DFT results

## Pt$_{2}$Lu (Imma)
DFT-r2SCAN results
total magnetic moment per formula unit: 0.00 μ_B

## MnFeB3 (Cmcm)
DFT-PBEsol results
remark: other calculations of this phase find no net moment
total magnetic moment: 2.71 μB per formula unit

## CaC2O2N2 (R3c)
DFT-HSE06 results
net magnetic moment: 0.00 μB/formula unit

## RbMg8Se8Br (Pmc21)
DFT-r2SCAN results
total magnetic moment per formula unit: 0.00 μB

## RuCr$_{7}$N$_{16}$ (P-6m2)
DFT-r2SCAN results
remark: the magnetic order is undecided
total magnetic moment: 0.76 μB per formula unit

## Co$_{3}$Nb$_{3}$Ge$_{2}$Si (P-6)
DFT-PBE results
remark: doubtful; another spin order may be lower
magnetic moment: 0.69 μB/formula unit

## β-iron monoboride
DFT-PBEsol results
net magnetic moment: 1.18 μB per formula unit

## manganese ditelluride (Pa-3)
DFT (LDA) results
remark: other calculations of this phase find no net moment
magnetic moment: 1.05 μB/formula unit

## Sc$_{3}$SbI$_{6}$ (P-6)
rev-vdW-DF2 results
net moment: 0.00 μB/formula unit

## Ni$_{5}$CoZr$_{2}$ (Amm2)
DFT-r2SCAN results
total spin moment: 0.00 μB/formula unit

## Al$_{6}$CrZr (P4/mmm)
DFT-HSE06 results
total spin moment: 2.60 μB/formula unit

## lead metagermanate (R-3)
r²SCAN+rVV10 results
magnetic moment: 0.00 μB/formula unit

## AlCo$_{2}$Ru (Fm-3m)
DFT-r2SCAN results
total spin moment: 4.75 μB per formula unit

## NbYCa$_{2}$O$_{6}$ (P2$_{1}$/c)
DFT-r2SCAN results
total magnetization: 0.00 μB per formula unit

## Au$_{5}$Pd$_{4}$ (I4/mmm)
DFT-r2SCAN results
total magnetic moment: 0.00 μB per formula unit

## NiY$_{4}$S$_{3}$ (R-3m)
DFT-r2SCAN results
remark: the magnetic order is undecided
net magnetic moment: 0.4 μB per formula unit

## SnCa$_{4}$S$_{5}$ (C2/m)
DFT-r2SCAN results
magnetic moment: 0.00 μB/formula unit

## Tl$_{4}$Fe$_{5}$Mn (P4/mmm)
DFT-HSE06 results
remark: doubtful: the cell isn't fully relaxed; another spin order may be lower
magnetic moment: 20.47 μB per formula unit

## Ga$_{9}$Gd$_{2}$ (P-62m)
DFT-r2SCAN results
total spin moment per formula unit: 0.00 μB

## PtZr$_{4}$B$_{6}$ (Cmmm)
DFT-r2SCAN results
total magnetic moment per formula unit: 0.00 μB

## Mg$_{2}$AgF$_{6}$ (C2/m)
DFT-r2SCAN results
magnetic moment: 0.00 μB/formula unit

## PuRu (Pm-3m)
PBEsol+SOC results
remark: doubtful
magnetic moment: 3.83 μB per formula unit

## W$_{2}$SrO$_{7}$ (P-1)
DFT-r2SCAN results
net magnetic moment: 0.00 μB per formula unit

## (C2H8N)2(Br2)Br2 (C2/m)
vdW-DF2 results
net moment: 0.00 μB/formula unit

## Cr$_{3}$Hf$_{2}$Si (R-3m)
DFT-r2SCAN results
magnetic moment: 0.00 μB/formula unit

## LiNbO3-type magnesium metastannate
r²SCANh results
magnetic moment: 0.00 μB/formula unit

## Ba$_{6}$S$_{5}$ (C2/m)
r²SCAN+rVV10 results
net moment per formula unit: 0.92 μB

## La2Ir3Pt (R-3m)
DFT-r2SCAN results
magnetic moment per formula unit: 0.00 μB

## L10 GaMn
DFT-PBEsol results
remark: other calculations of this phase find no net moment
net moment per formula unit: 2.51 μB

## Li$_{2}$Zn$_{2}$C$_{3}$O$_{9}$ (R32)
DFT-r2SCAN results
magnetic moment: 0.00 μB per formula unit

## chromium(II,III) fluoride (C2/c)
DFT-PBEsol results
remark: other calculations of this phase find no net moment
total magnetic moment per formula unit: 7.0 μ_B

## Ni$_{5}$PtCoFe (Pmm2)
DFT-PBEsol results
remark: another spin order may be lower
total magnetic moment: 8.06 μB/formula unit